Calculated properties

Task: estimate the DFT (r2SCAN) result for zircon-type lanthanum orthovanadate (+2% uniaxial deformation along [100], cell otherwise fixed).
Answer: average nearest-neighbor distance ⟨d$_{NN}$⟩ 1.845 angstrom, distance from oxygen to the closest atom in its first coordination shell 1.718 angstrom and longest O–X distance (X = first-shell neighbor) 1.721 angstrom

Task: estimate the DFT-PBEsol result for the (110) surface plane of Ga (elemental gallium) in Cmcm, No. 63 (15.7 Å thick film).
Answer: average nearest-neighbor distance ⟨d$_{NN}$⟩ 2.681 angstrom, slab thickness between the outermost nuclei 12.72 angstrom and minimum nearest-neighbour distance 2.649 angstrom

Q: What does DFT (r2SCAN) give for Zr$_3$NO in R$\bar{3}$, No. 148 (shear strain of +2.25% between the [1$\bar{1}$00] and [0001] directions)?
A: The average nearest-neighbor distance ⟨d$_{NN}$⟩ is 2.246 angstrom, the distance from nitrogen to the closest atom in its first coordination shell is 2.230 angstrom and the longest N–X distance (X = first-shell neighbor) is 2.307 angstrom.

Q: What does DFT-PBEsol give for ScGaO3 in R-3 (on the lattice of ScAlO3)?
A: The average nearest-neighbor distance ⟨d$_{NN}$⟩ is 1.930 angstrom and the average of the 6 shortest interatomic distances from the Ga site is 1.921 angstrom.

Task: estimate the DFT (r2SCAN) result for the (110) surface plane of ZnRh$_2$Ge in Fm$\bar{3}$m, No. 225 (4.2 Å thick film).
Answer: average nearest-neighbor distance ⟨d$_{NN}$⟩ 2.543 angstrom, slab thickness between the outermost nuclei 2.505 angstrom and minimum nearest-neighbour distance 2.514 angstrom

Task: estimate the DFT (r2SCAN) result for Zr$_4$N$_3$ in Cmmm, No. 65 (biaxially strained by +2.4% in the (001) plane, cell otherwise fixed).
Answer: average nearest-neighbor distance ⟨d$_{NN}$⟩ 2.294 angstrom, distance from nitrogen to the closest atom in its first coordination shell 2.274 angstrom and longest N–X distance (X = first-shell neighbor) 2.348 angstrom

Task: estimate the DFT (r2SCAN) result for PtCuOCl$_2$ in C2/c, No. 15 (at the lattice parameters of PdPtOCl$_2$).
Answer: average nearest-neighbor distance ⟨d$_{NN}$⟩ 2.119 angstrom and average of the 2 shortest interatomic distances from the Cu site 2.026 angstrom

Q: What does hybrid DFT (HSE06) give for the (010) surface of MgCdZn2Se4 in Cm (10.3 Å film)?
A: The average nearest-neighbor distance ⟨d$_{NN}$⟩ is 2.472 angstrom, the slab thickness between the outermost nuclei is 8.745 angstrom and the minimum nearest-neighbour distance is 2.389 angstrom.

Task: estimate the DFT (r2SCAN) result for the (10-10) surface of alpha-NiS in P63/mmc (11.8 Å film).
Answer: average nearest-neighbor distance ⟨d$_{NN}$⟩ 2.326 angstrom, slab thickness between the outermost nuclei 10.76 angstrom and minimum nearest-neighbour distance 2.312 angstrom

Task: estimate the HSE06+D3 result for Sb$_2$S$_2$Se in R$\bar{3}$m, No. 166 (biaxially strained by -2.25% in the (0001) plane, cell otherwise fixed).
Answer: average nearest-neighbor distance ⟨d$_{NN}$⟩ 2.689 angstrom, distance from selenium to the closest atom in its first coordination shell 2.932 angstrom and longest Se–X distance (X = first-shell neighbor) 2.932 angstrom

Q: What does hybrid DFT (HSE06) give for RuIn3 in P42/mnm (-2.4% uniaxial strain along [100], other dimensions held)?
A: The average nearest-neighbor distance ⟨d$_{NN}$⟩ is 2.636 angstrom, the distance from indium to the closest atom in its first coordination shell is 2.604 angstrom and the longest In–X distance (X = first-shell neighbor) is 2.784 angstrom.

Task: estimate the hybrid DFT (HSE06) result for RbBrF$_2$ in R$\bar{3}$m, No. 166 (at the lattice parameters of KBrF$_2$).
Answer: average nearest-neighbor distance ⟨d$_{NN}$⟩ 2.142 angstrom and average of the 6 shortest interatomic distances from the Rb site 2.724 angstrom

Q: What does DFT (r2SCAN) give for MoP in P63/mmc (+2% biaxial strain in the (0001) plane, other dimensions held)?
A: The average nearest-neighbor distance ⟨d$_{NN}$⟩ is 2.485 angstrom, the distance from molybdenum to the closest atom in its first coordination shell is 2.485 angstrom and the longest Mo–X distance (X = first-shell neighbor) is 2.485 angstrom.

Q: What does DFT (r2SCAN) give for the (100) surface plane of AlGa$_2$Mn$_3$ in Cmmm, No. 65 (3.8 Å thick film)?
A: The average nearest-neighbor distance ⟨d$_{NN}$⟩ is 2.655 angstrom, the slab thickness between the outermost nuclei is 2.221 angstrom and the minimum nearest-neighbour distance is 2.642 angstrom.

Q: What does DFT (r2SCAN) give for BaAl in Pm-3m (on the lattice of BaMg)?
A: The average nearest-neighbor distance ⟨d$_{NN}$⟩ is 3.786 angstrom and the average of the 8 shortest interatomic distances from the Al site is 3.786 angstrom.

Task: estimate the DFT-PBEsol result for a (001) film of Ce2S3 (about 8 Å thick, with O for the outermost S).
Answer: average nearest-neighbor distance ⟨d$_{NN}$⟩ 2.497 angstrom, out-of-plane distance between the outermost atoms 5.839 angstrom and distance from a substituted site to the nearest host atom in the film 2.275 angstrom

Q: What does DFT (r2SCAN) give for Mo2WPd3AlGe2 in Pm (on the lattice of Mo2WCo3AlGe2)?
A: The average nearest-neighbor distance ⟨d$_{NN}$⟩ is 2.402 angstrom and the average Pd-site bond length (first coordination sphere) is 2.614 angstrom.

Task: estimate the DFT-PBEsol result for Pd$_2$Mn in Cmcm, No. 63 (at the lattice parameters of MnFe$_2$).
Answer: average nearest-neighbor distance ⟨d$_{NN}$⟩ 2.381 angstrom and average of the 12 shortest interatomic distances from the Pd site 2.416 angstrom

Q: What does DFT (r2SCAN) give for Mn2CoGe in F-43m (+3% shear strain between [110] and [001]) (remark: doubtful: the run may have ended in a false, metastable or unconverged electronic or spin state)?
A: The average nearest-neighbor distance ⟨d$_{NN}$⟩ is 2.528 angstrom, the distance from cobalt to the closest atom in its first coordination shell is 2.515 angstrom and the longest Co–X distance (X = first-shell neighbor) is 2.644 angstrom.

Q: What does HSE06+D3 give for a nanosheet of Sb$_2$STe$_2$ in P2/m, No. 10 (3-layer slab)?
A: The average nearest-neighbor distance ⟨d$_{NN}$⟩ is 2.793 angstrom, the out-of-plane distance between the outermost atoms is 27.86 angstrom and the average interlayer spacing is 10.14 angstrom.

Q: What does DFT (r2SCAN) give for ScHf$_2$N in P6$_3$/mmc, No. 194 (biaxially strained by +3% in the (10$\bar{1}$0) plane, cell otherwise fixed)?
A: The average nearest-neighbor distance ⟨d$_{NN}$⟩ is 2.500 angstrom, the distance from hafnium to the closest atom in its first coordination shell is 2.252 angstrom and the longest Hf–X distance (X = first-shell neighbor) is 2.293 angstrom.

Q: What does hybrid DFT (HSE06) give for the (11$\bar{2}$0) surface plane of Na$_6$AsBi in P$\bar{6}$m2, No. 187 (7.9 Å thick film)?
A: The average nearest-neighbor distance ⟨d$_{NN}$⟩ is 2.971 angstrom, the slab thickness between the outermost nuclei is 5.803 angstrom and the minimum nearest-neighbour distance is 2.845 angstrom.

Task: estimate the DFT (r2SCAN) result for TiTaNiCu2 in P4/nmm (-3.6% biaxial strain in the (110) plane, other dimensions held).
Answer: average nearest-neighbor distance ⟨d$_{NN}$⟩ 2.452 angstrom, distance from nickel to the closest atom in its first coordination shell 2.409 angstrom and longest Ni–X distance (X = first-shell neighbor) 2.569 angstrom

Task: estimate the DFT (r2SCAN) result for the (010) surface plane of SnPt$_2$SrAs in P2$_1$/m, No. 11 (6.7 Å thick film).
Answer: average nearest-neighbor distance ⟨d$_{NN}$⟩ 2.679 angstrom, slab thickness between the outermost nuclei 4.846 angstrom and minimum nearest-neighbour distance 2.399 angstrom

Task: estimate the DFT-PBEsol result for the (101) surface of Ag2Zn2Sn in P4/mbm (10.7 Å film).
Answer: average nearest-neighbor distance ⟨d$_{NN}$⟩ 2.640 angstrom, slab thickness between the outermost nuclei 9.830 angstrom and minimum nearest-neighbour distance 2.501 angstrom

Task: estimate the DFT (r2SCAN) result for the (110) surface of ScZrIrAg in F-43m (4.7 Å film).
Answer: average nearest-neighbor distance ⟨d$_{NN}$⟩ 2.654 angstrom, slab thickness between the outermost nuclei 2.494 angstrom and minimum nearest-neighbour distance 2.575 angstrom

Task: estimate the DFT-PBEsol result for the (11$\bar{2}$0) surface plane of hexagonal close-packed nickel (4.9 Å thick film).
Answer: average nearest-neighbor distance ⟨d$_{NN}$⟩ 2.371 angstrom, slab thickness between the outermost nuclei 3.474 angstrom and minimum nearest-neighbour distance 2.371 angstrom